r2SCAN run on K₂PtC₂ in P3̄m1, 300 K finished: median group velocity of heat-carrying phonons along the direction of highest thermal conductivity = 6.1 km/s, median lifetime of heat-carrying phonons along the direction of highest thermal conductivity = 8.1 ps
HSE06 + SOC run on InₓGa₁₋ₓN (x = 0.0625)/AlₓGa₁₋ₓN (x = 0.75) heterostructure grown on GaN(0001) finished: conduction band discontinuity ΔE_c (positive if higher in the second layer) = 1.08 eV, theoretical band gap E_g of the first layer = 2.96 eV, theoretical band gap E_g of the second layer = 4.54 eV
r2SCAN run on CdGa₄As₄S in R3m finished: Kurtz–Perry effective second-harmonic generation coefficient d_KP = 82.1 pm/V, d_max for E(2ω) ∥ E(ω) = 116 pm/V, Miller's delta = 0.101 pm/V
r2SCAN+U run on Ga-1212 Sr₂EuCu₂GaO₇ finished: electric field gradient (EFG) V_zz at strontium nuclei = -3.24 ×10²¹ V/m², asymmetry parameter η of the Sr EFG tensor = 0.71, Sr NQCC (absolute value) = 23.9 MHz, frequency of the uppermost Sr NQR line = 3.82 MHz, electric field gradient (EFG) V_zz at copper nuclei = -10.7 ×10²¹ V/m², asymmetry parameter η of the Cu EFG tensor = 0.04
r2SCAN run on Fe3CuSb8 in P2/m finished: electric field gradient (EFG) V_zz at copper nuclei = -1.25 ×10²¹ V/m², asymmetry parameter η of the Cu EFG tensor = 0.77, Cu NQCC (absolute value) = 6.66 MHz, frequency of the uppermost Cu NQR line = 3.64 MHz
r2SCAN run on NaTlO2 in R-3m finished: E_above_hull = 0.0 meV per atom, cohesive energy E_c = 3.42 eV atom⁻¹, density = 8.02 g/cm^3, formation energy per atom including spin-orbit coupling = -1.189 eV atom⁻¹
r2SCAN run on LaNiAl₃ in Pnma finished: Fermi-level DOS projected onto La 5d orbitals (per eV per La atom) = 0.90, Fermi-level DOS projected onto La 4f orbitals (per eV per La atom) = 0.077, Fermi-level DOS projected onto Ni 3d orbitals (per eV per Ni atom) = 0.40, Fermi-level DOS projected onto Al 3p orbitals (per eV per Al atom) = 0.29
r2SCAN+rVV10 run on LiGaBr₃ in P2₁/m finished: conduction-band density-of-states effective mass = 1.6 m_e, conduction-band effective DOS at room temperature = 5.2e+19 cm⁻³, ΔE to next CB = 0.24 eV, valence-band hole effective mass = 3.5 m_e, effective hole mass for density of states calculations = 6.2 m_e, effective density of states in the valence band at room temperature = 3.9e+20 cm⁻³